First-principles data

- Os₂CaP₂ (space group I4/mmm, tetragonal): r²SCAN volume of the unit cell 162.3 Å³, number of atoms in the cell 10, volume per atom 16.23 Å³
- Au₃Ag₅Hf₂ (space group Amm2, orthorhombic): LDA volume of the unit cell 342.0 Å³, number of atoms in the cell 20
- Zr₈N₈Te₃Se (space group Imm2, orthorhombic): r²SCAN volume of the unit cell 656.7 Å³, number of atoms in the cell 40
- Mn₂ZnSiS₅ (space group P2₁, monoclinic): r2SCAN+rVV10 volume of the unit cell 763.9 Å³, number of formula units Z 4
- Hg₂Cs (space group Imma, orthorhombic): PET-OMat-S (machine-learned potential) (remark: doubtful: it relaxed to a cell whose proportions differ from the given one's by over 8%) volume of the unit cell (12 atoms) 502.3 Å³
- Cu₂Pt₃Ti (space group Cmmm, orthorhombic): BEEF-vdW volume of the unit cell (12 atoms) 174.7 Å³
- GaCuNb₄ (space group I422, tetragonal): r²SCAN volume of the unit cell (12 atoms) 198.5 Å³, volume per atom 16.55 Å³
- Cs3NaGe2Si2 (space group Pnma): r2SCANh volume of the unit cell 1200 Å³, number of formula units Z 4, volume per atom 37.49 Å³
- W₂CdMgO₆ (space group R3, rhombohedral): PBE volume of the unit cell (hexagonal axes) 354.6 Å³, number of atoms in the cell 30
- AlLa₂Si (space group Pmc2₁, orthorhombic): PBEsol volume of the unit cell (8 atoms) 210.8 Å³
- pseudobrookite-type Ti₂FeO₅: PET-OMat-S (machine-learned potential) volume of the unit cell 382.8 Å³, number of atoms in the cell 32, volume per atom 11.96 Å³
- TlNaF₄ (space group P4/mmm, tetragonal): r²SCAN volume of the unit cell (Z = 1) 77.40 Å³